Calculated properties

compound, space group, system, method, remark, result
MgZnTeSe, R3m, Zn vacancy, r²SCAN+rVV10 with HSE06 band edges, further charges may be stable, number of unpaired electrons in the -1 charge state 1; number of unpaired electrons in the -2 charge state 0.00
CdZn3Te4, "P-43m, #215", -, HSE06+SOC, -, intrinsic S at T = 900 K (DOS scattering model) -957 μV/K